TiIr3Zn2 (Cmmm) was studied in r²SCAN (remark: metallic, and in good metals electrons carry most of the heat), where its K/G equals 2.21, its longitudinal wave speed cL equals 5.07 km s⁻¹, its transverse elastic wave velocity vt equals 2.69 km s⁻¹, its average speed of sound equals 3.01 km s⁻¹, its Debye temperature TD equals 373 K and its κph,min equals 1.0 W m-1 K-1.

Within r²SCAN, VPd6Cu5 (Cmmm) (remark: metallic, and in good metals electrons carry most of the heat) is found to have a K/G of 3.74, a longitudinal wave speed cL of 4.73 km s⁻¹, a transverse elastic wave velocity vt of 2.10 km s⁻¹, an average speed of sound of 2.37 km s⁻¹, a Debye temperature TD of 297 K and a κph,min of 0.88 W m-1 K-1.

Ca4InGeN2 (Amm2) was studied in r²SCAN (remark: metallic, and in good metals electrons carry most of the heat), where its K/G equals 1.46, its longitudinal wave speed cL equals 5.26 km s⁻¹, its transverse elastic wave velocity vt equals 3.15 km s⁻¹, its average speed of sound equals 3.48 km s⁻¹, its Debye temperature TD equals 378 K and its κph,min equals 0.85 W m-1 K-1.

Y8Si3AsTe3 (R-3m) was studied in r2SCAN+rVV10 (remark: metallic, and in good metals electrons carry most of the heat), where its K/G equals 1.53, its longitudinal wave speed cL equals 4.88 km s⁻¹, its transverse elastic wave velocity vt equals 2.88 km s⁻¹, its average speed of sound equals 3.20 km s⁻¹, its Debye temperature TD equals 313 K and its κph,min equals 0.64 W m-1 K-1.

Within r²SCAN, K3P6N11 (P4132) is found to have a K/G of 1.12, a longitudinal wave speed cL of 7.20 km s⁻¹, a transverse elastic wave velocity vt of 4.59 km s⁻¹, an average speed of sound of 5.05 km s⁻¹, a Debye temperature TD of 622 K and a κph,min of 1.6 W m-1 K-1.

BaCu2Si2O7 (Pnma) was studied in r²SCAN, where its K/G equals 2.18, its longitudinal wave speed cL equals 5.75 km s⁻¹, its transverse elastic wave velocity vt equals 3.07 km s⁻¹, its average speed of sound equals 3.43 km s⁻¹, its Debye temperature TD equals 434 K and its κph,min equals 1.2 W m-1 K-1.

Within r²SCAN, HfZrRhZn (P4mm) (remark: metallic, and in good metals electrons carry most of the heat) is found to have a K/G of 3.53, a longitudinal wave speed cL of 4.40 km s⁻¹, a transverse elastic wave velocity vt of 2.00 km s⁻¹, an average speed of sound of 2.25 km s⁻¹, a Debye temperature TD of 257 K and a κph,min of 0.69 W m-1 K-1.

tricalcium diborate (R-3c) was studied in r²SCAN, where its K/G equals 2.51, its longitudinal wave speed cL equals 6.90 km s⁻¹, its transverse elastic wave velocity vt equals 3.52 km s⁻¹, its average speed of sound equals 3.94 km s⁻¹, its Debye temperature TD equals 520 K and its κph,min equals 1.5 W m-1 K-1.